DFT results

[r2SCAN with HSE06 band edges] InAlN2 [Pmc21, #26], substitutional Mn on the In site (Mn(In)): zero-phonon line for electron capture in charge state +1 = 1.27 eV
[r2SCAN+rVV10 with HSE06 band edges] WMoSe2S2 [P-6m2], F on Se's site: ZPL (h⁺ capture at q = 0) = 0.88 eV, lattice relaxation energy for hole capture by the 0 charge state = 0.35 eV, average phonon energy ⟨ħω⟩ for hole trapping at a defect of charge 0 = 24 meV, Huang–Rhys factor S (lower bound, hole capture, q = 0) = 14.7, ΔE_b (classical, nonradiative hole capture, q = 0) = 0.20 eV, luminescence band maximum for radiative capture of a hole by the defect with charge 0 = 0.53 eV